First-principles data

## La2NiZn3 [Pmm2, orthorhombic]
PBEsol results
unit cell volume (6 atoms): 125.7 Å³

## CS2 [Pbcn, orthorhombic]
HSE06+D3 results
unit cell volume (Z = 4): 363.8 Å³
volume per atom: 30.32 Å³

## Cu6Al7GeO15(OH) [Pm]
r²SCAN+U+rVV10 results
unit cell volume: 304.1 Å³
number of atoms in the cell: 31
volume per atom: 9.810 Å³

## ZrTiO4 [I-4m2, tetragonal]
PBE+U results
unit cell volume: 160.1 Å³
number of atoms in the cell: 12

## CdFeO3 [Pnma, orthorhombic]
r2SCAN results
unit cell volume (20 atoms): 208.8 Å³

## Pt2NiGa [P4/mmm, tetragonal]
r2SCAN results
unit cell volume (Z = 1): 55.09 Å³

## MgGa2S2Te2 [C2, monoclinic]
r2SCAN results
unit cell volume: 381.9 Å³
number of atoms in the cell: 14
volume per atom: 27.28 Å³

## SnGe2Si3N8 [Pm, monoclinic]
r2SCAN results
unit cell volume: 166.3 Å³
number of formula units Z: 1

## KAg3ZrSeS3 [R3m, rhombohedral]
r2SCAN results
unit cell volume (hexagonal axes): 732.0 Å³
number of atoms in the cell: 27
volume per atom: 27.11 Å³

## LiScTi2O6 [Pmc21, orthorhombic]
r2SCAN results
unit cell volume: 203.9 Å³
number of formula units Z: 2

## Al7P3As2Sb2 [R3m, rhombohedral]
r2SCAN results
unit cell volume (hexagonal axes): 989.5 Å³
number of atoms in the cell: 42

## NiAs-type TiSe
r2SCAN results
unit cell volume (4 atoms): 72.24 Å³

## MgZn3O4 [I-42m]
r²SCAN+rVV10 results
unit cell volume (16 atoms): 187.8 Å³
volume per atom: 11.74 Å³

## TaNbCN [P3m1, trigonal]
LDA results
unit cell volume (Z = 1): 43.14 Å³
volume per atom: 10.78 Å³

## Sc6Al4N3 [C2/m, monoclinic]
r2SCAN results
unit cell volume: 1211 Å³
number of formula units Z: 6
volume per atom: 15.52 Å³

## La2Ni3Si [P-6m2]
r²SCAN+SOC results
unit cell volume (6 atoms): 118.5 Å³

## LiTlSnTe2 [P4/nmm, tetragonal]
PBE results
unit cell volume: 329.9 Å³
number of formula units Z: 2
volume per atom: 32.99 Å³

## Cs10Si4Te3 [P-42m]
r²SCAN+rVV10 results
unit cell volume: 795.3 Å³
number of atoms in the cell: 17
volume per atom: 46.78 Å³

## dhcp Al
EAM (force field) results
unit cell volume: 67.42 Å³
number of atoms in the cell: 4

## BeZnGe2As4 [I-42m]
r2SCAN results
unit cell volume (16 atoms): 336.8 Å³

## Sc2HfSiO4(AsO4)2 [Imma, orthorhombic]
r2SCAN results
unit cell volume: 812.9 Å³
number of formula units Z: 4
volume per atom: 11.29 Å³

## D022 VNi3
r2SCAN results
unit cell volume (8 atoms): 86.84 Å³
volume per atom: 10.86 Å³

## Ba2Zn5O7 [Cmc21, orthorhombic]
r2SCAN results
unit cell volume (56 atoms): 765.5 Å³

## AlBNP [P3m1, trigonal]
SCAN results
unit cell volume: 45.57 Å³
number of atoms in the cell: 4
volume per atom: 11.39 Å³

## ZrCo6Ge3Si3 [P-6m2, hexagonal]
PBEsol results
unit cell volume: 159.4 Å³
number of atoms in the cell: 13

## BaZnF4 [Cmc21]
revTPSS results
unit cell volume: 363.8 Å³
number of formula units Z: 4

## CuCdPt2O6 [Cmmm, orthorhombic]
r²SCAN+rVV10 results
unit cell volume (20 atoms): 226.4 Å³
volume per atom: 11.32 Å³

## Zr3Co8Al [R3m, rhombohedral]
PBE results
unit cell volume (hexagonal axes): 480.2 Å³
number of formula units Z: 3
volume per atom: 13.34 Å³

## Al2B5N4As3 [R3m, rhombohedral]
rev-vdW-DF2 results
unit cell volume (hexagonal axes): 455.2 Å³
number of formula units Z: 3

## Zn2In2S5 [R3m, rhombohedral]
r2SCAN results
unit cell volume (hexagonal axes): 597.5 Å³
number of formula units Z: 3
volume per atom: 22.13 Å³

## Ti6IrAu [Pm-3, cubic]
MACE-MPA-0 (machine-learned potential) results
unit cell volume (8 atoms): 126.8 Å³

## Ti3Fe4Sn [P4/mmm, tetragonal]
SevenNet-l3i5 (machine-learned potential) results
unit cell volume: 107.3 Å³
number of formula units Z: 1